## orthorhombic HfSn2SiO8 (Pmmm), under biaxial strain of +1% in the (001) plane
rSCAN results
hole effective mass (harmonic mean over directions): 2.041 m_0